At the r2SCAN level, lanthanum nickel phosphide (La₂NiP₂) (space group P6₃/mmc, no. 194) shows a plasma frequency of 1.86 eV, a rms Fermi velocity of 3.33 ×10⁵ m/s, a resistivity times mean free path of 49.2 ×10⁻¹⁶ Ω m², a lowest plasma frequency of 1.33 eV, a highest plasma frequency of 2.08 eV and a resistivity times mean free path along best axis of 39.8 ×10⁻¹⁶ Ω m².
According to r2SCAN, VTi₂SbN (space group Cmcm, no. 63) has a plasma frequency of 1.92 eV, a rms Fermi velocity of 1.95 ×10⁵ m/s, a resistivity times mean free path of 28.0 ×10⁻¹⁶ Ω m², a lowest plasma frequency of 1.50 eV, a highest plasma frequency of 2.19 eV and a resistivity times mean free path along best axis of 21.8 ×10⁻¹⁶ Ω m².